Calculated properties

LaY3V4O16 (lanthanum yttrium vanadium oxide) (C222, orthorhombic) | r2SCAN shifted to the HSE06 gap | direct absorption edge (α = 1 μm⁻¹): 4.83 eV | theoretical excess of the optical onset over the energy gap: 0.32 eV | direct absorption edge (α = 10 μm⁻¹): 5.22 eV | α at 589 nm (direct transitions only): 0.00 per μm | ideal solar cell efficiency η (thickness L = 0.5 μm, direct absorption): 0.0 %